Simulation summary

With r2SCAN+rVV10, we obtain for TiHf₂Se₆ (space group C2/m) a second-order elastic constant C11 of 40.1 GPa, a second-order elastic constant C12 of 17.1 GPa, a second-order elastic constant C13 of 38.8 GPa, a second-order elastic constant C22 of 122 GPa, a second-order elastic constant C23 of 18.0 GPa and a second-order elastic constant C33 of 57.9 GPa.
With r2SCAN, we obtain for MgCaGeO₄ (space group Pnma) a second-order elastic constant C11 of 153 GPa, a second-order elastic constant C12 of 69.6 GPa, a second-order elastic constant C13 of 62.8 GPa, a second-order elastic constant C22 of 168 GPa, a second-order elastic constant C23 of 69.2 GPa and a second-order elastic constant C33 of 232 GPa.
Calculations on GaTiRu₂ (space group P4/mmm) with r2SCAN yield a second-order elastic constant C11 of 392 GPa, a second-order elastic constant C12 of 140 GPa, a second-order elastic constant C13 of 157 GPa, a second-order elastic constant C33 of 378 GPa, a second-order elastic constant C44 of 84.6 GPa and a second-order elastic constant C66 of 121 GPa.
With r2SCAN, we obtain for Al₂Bi₅O₁₂ (space group C2/m) a second-order elastic constant C44 of 59.6 GPa, a second-order elastic constant C55 of 34.3 GPa, a second-order elastic constant C66 of 64.3 GPa, a second-order elastic constant C15 of 8.1 GPa, a second-order elastic constant C25 of -1.9 GPa and a second-order elastic constant C35 of -27.1 GPa.
Calculations on Ti₃U₂Si₄ (space group P2₁/c) with r2SCAN yield a second-order elastic constant C11 of 195 GPa, a second-order elastic constant C12 of 41.2 GPa, a second-order elastic constant C13 of 59.5 GPa, a second-order elastic constant C22 of 180 GPa, a second-order elastic constant C23 of 56.5 GPa and a second-order elastic constant C33 of 250 GPa.
With r2SCAN, we obtain for HfV₂O₇ (hafnium pyrovanadate) (space group Pa3̄) a second-order elastic constant C11 of 139 GPa, a second-order elastic constant C12 of 48.2 GPa and a second-order elastic constant C44 of 28.1 GPa.
With r2SCAN+rVV10, we obtain for Sr₈As₅S (space group I4̄) a second-order elastic constant C11 of 89.0 GPa, a second-order elastic constant C12 of 19.3 GPa, a second-order elastic constant C13 of 18.7 GPa, a second-order elastic constant C33 of 83.7 GPa, a second-order elastic constant C44 of 18.1 GPa and a second-order elastic constant C66 of 20.7 GPa.
With r2SCAN, we obtain for AmOCl (americium oxychloride) (space group P4/nmm) a second-order elastic constant C11 of 151 GPa, a second-order elastic constant C12 of 54.5 GPa, a second-order elastic constant C13 of 57.1 GPa, a second-order elastic constant C33 of 84.4 GPa, a second-order elastic constant C44 of 35.1 GPa and a second-order elastic constant C66 of 56.0 GPa.
With r2SCAN, we obtain for Ni₂SbTe₃ (space group C2/m) a second-order elastic constant C11 of 107 GPa, a second-order elastic constant C12 of 41.4 GPa, a second-order elastic constant C13 of 25.4 GPa, a second-order elastic constant C22 of 108 GPa, a second-order elastic constant C23 of 26.1 GPa and a second-order elastic constant C33 of 42.0 GPa.
Calculations on MnBiTeO₆ (space group P2₁/c) with r2SCAN+U yield a second-order elastic constant C44 of 60.2 GPa, a second-order elastic constant C55 of 55.7 GPa, a second-order elastic constant C66 of 70.1 GPa, a second-order elastic constant C15 of 17.5 GPa, a second-order elastic constant C25 of -29.5 GPa and a second-order elastic constant C35 of -10.0 GPa.
Calculations on CoB₂O₄ (cobalt metaborate) (space group C2/c) with r2SCAN+U yield a second-order elastic constant C11 of 338 GPa, a second-order elastic constant C12 of 127 GPa, a second-order elastic constant C13 of 108 GPa, a second-order elastic constant C22 of 284 GPa, a second-order elastic constant C23 of 144 GPa and a second-order elastic constant C33 of 418 GPa.
Calculations on VZnBiO₅ (space group P2₁/c) with r2SCAN yield a second-order elastic constant C44 of 32.5 GPa, a second-order elastic constant C55 of 43.0 GPa, a second-order elastic constant C66 of 27.3 GPa, a second-order elastic constant C15 of 5.6 GPa, a second-order elastic constant C25 of -8.3 GPa and a second-order elastic constant C35 of -12.7 GPa.
With r2SCAN, we obtain for MoHoO₄Cl (space group C2/m) a second-order elastic constant C46 of 5.0 GPa.
With r2SCAN+U, we obtain for CrCu₂F₆ (space group Pnnm) a second-order elastic constant C44 of 23.4 GPa, a second-order elastic constant C55 of 14.5 GPa and a second-order elastic constant C66 of 16.1 GPa.
With r2SCAN, we obtain for Co3Si4 (space group C2/m) a second-order elastic constant C11 of 310 GPa, a second-order elastic constant C12 of 117 GPa, a second-order elastic constant C13 of 96.6 GPa, a second-order elastic constant C22 of 255 GPa, a second-order elastic constant C23 of 136 GPa and a second-order elastic constant C33 of 300 GPa.
With r2SCAN+U, we obtain for monazite-type cerium arsenate a second-order elastic constant C46 of -10.1 GPa.
With r2SCAN+rVV10, we obtain for AcBr₃ (actinium bromide) (space group P6₃/m) a second-order elastic constant C11 of 40.6 GPa, a second-order elastic constant C12 of 17.3 GPa, a second-order elastic constant C13 of 26.3 GPa, a second-order elastic constant C33 of 58.2 GPa and a second-order elastic constant C44 of 23.5 GPa.
With r2SCAN+rVV10, we obtain for BiZr2Se6 (space group C2/m) a second-order elastic constant C11 of 51.7 GPa, a second-order elastic constant C12 of 17.3 GPa, a second-order elastic constant C13 of 32.0 GPa, a second-order elastic constant C22 of 89.4 GPa, a second-order elastic constant C23 of 28.1 GPa and a second-order elastic constant C33 of 53.5 GPa.
With r2SCAN+U, we obtain for BaCrB₂O₆ (space group P1̄) a second-order elastic constant C44 of 22.8 GPa, a second-order elastic constant C55 of 29.5 GPa, a second-order elastic constant C66 of 101 GPa, a second-order elastic constant C14 of -16.3 GPa, a second-order elastic constant C15 of 15.3 GPa and a second-order elastic constant C16 of 6.9 GPa.
Calculations on Ba2YCrO6 (space group Fm-3m) with r2SCAN+U yield a second-order elastic constant C11 of 175 GPa, a second-order elastic constant C12 of 137 GPa and a second-order elastic constant C44 of 73.8 GPa.
Calculations on Ca5Pb9MnSi9O33 (space group P-6) with r2SCAN+U yield a second-order elastic constant C11 of 80.7 GPa, a second-order elastic constant C12 of 17.5 GPa, a second-order elastic constant C13 of 25.9 GPa, a second-order elastic constant C33 of 158 GPa and a second-order elastic constant C44 of 28.3 GPa.
With r2SCAN+rVV10 and r2SCAN, we obtain for Cu2WS4 (space group P-42m) a second-order elastic constant C11 of 119 GPa, a second-order elastic constant C12 of 13.5 GPa, a second-order elastic constant C13 of 8.4 GPa, a second-order elastic constant C33 of 27.4 GPa, a second-order elastic constant C44 of 9.4 GPa and a second-order elastic constant C66 of 20.4 GPa.
With r2SCAN, we obtain for Ni8Si (space group I4/mmm) a second-order elastic constant C11 of 389 GPa, a second-order elastic constant C12 of 97.2 GPa, a second-order elastic constant C13 of 184 GPa, a second-order elastic constant C33 of 304 GPa, a second-order elastic constant C44 of 140 GPa and a second-order elastic constant C66 of 56.1 GPa.
With r2SCAN, we obtain for ordered Sc₂Mg₀.₅Zn₀.₅ (space group P4/mmm) a second-order elastic constant C11 of 105 GPa, a second-order elastic constant C12 of 23.4 GPa, a second-order elastic constant C13 of 49.3 GPa, a second-order elastic constant C33 of 73.3 GPa, a second-order elastic constant C44 of 61.2 GPa and a second-order elastic constant C66 of 34.4 GPa.
With r2SCAN+U, we obtain for ZnMn3O7 (space group R-3) a second-order elastic constant C11 of 335 GPa, a second-order elastic constant C12 of 85.7 GPa, a second-order elastic constant C13 of 56.5 GPa, a second-order elastic constant C33 of 114 GPa, a second-order elastic constant C44 of 16.7 GPa and a second-order elastic constant C14 of -2.3 GPa.
Calculations on BaAgAuSnSe4 (space group C2) with r2SCAN+rVV10 and r2SCAN yield a second-order elastic constant C44 of 11.9 GPa, a second-order elastic constant C55 of 12.8 GPa, a second-order elastic constant C66 of 11.2 GPa, a second-order elastic constant C15 of -12.9 GPa, a second-order elastic constant C25 of 0.5 GPa and a second-order elastic constant C35 of -7.6 GPa.
With r2SCAN, we obtain for VMn4Ga (space group C2/m) a second-order elastic constant C11 of 140 GPa, a second-order elastic constant C12 of 76.7 GPa, a second-order elastic constant C13 of 44.7 GPa, a second-order elastic constant C22 of 130 GPa, a second-order elastic constant C23 of 69.7 GPa and a second-order elastic constant C33 of 164 GPa.
With r2SCAN, we obtain for NbMnGa (space group Imma) a second-order elastic constant C44 of 103 GPa, a second-order elastic constant C55 of 93.0 GPa and a second-order elastic constant C66 of 108 GPa.
Calculations on Sr3LaMg4 (space group P4/mmm) with r2SCAN yield a second-order elastic constant C11 of 32.3 GPa, a second-order elastic constant C12 of 19.7 GPa, a second-order elastic constant C13 of 17.6 GPa, a second-order elastic constant C33 of 31.3 GPa, a second-order elastic constant C44 of 21.8 GPa and a second-order elastic constant C66 of 24.7 GPa.
Calculations on CsTlBr₄ (cesium tetrabromothallate(III)) (space group P2₁2₁2₁) with r2SCAN+rVV10 yield a second-order elastic constant C44 of 5.2 GPa, a second-order elastic constant C55 of 4.7 GPa and a second-order elastic constant C66 of 4.3 GPa.
With r2SCAN, we obtain for Sr4Ti5Si4O22 (space group C2/m) a second-order elastic constant C44 of 54.6 GPa, a second-order elastic constant C55 of 57.5 GPa, a second-order elastic constant C66 of 79.4 GPa, a second-order elastic constant C15 of -3.8 GPa, a second-order elastic constant C25 of -4.1 GPa and a second-order elastic constant C35 of -0.5 GPa.
With r2SCAN+rVV10, we obtain for C₁₃H₁₂MnN₈ (space group P1̄) a second-order elastic constant C44 of 7.0 GPa, a second-order elastic constant C55 of 3.3 GPa, a second-order elastic constant C66 of 5.1 GPa, a second-order elastic constant C14 of -0.4 GPa, a second-order elastic constant C15 of 1.4 GPa and a second-order elastic constant C16 of -3.0 GPa.